Simulation summary

[DFT-r2SCAN] CaPdCu2Zn2 (Amm2): conventional cell volume = 194.8 Å³, number of formula units Z = 2